r2SCAN run on orthorhombic Rh2 Y2 Zn1 (Immm, no. 71) finished: unit-cell volume = 197.9 Å³, number of formula units Z = 2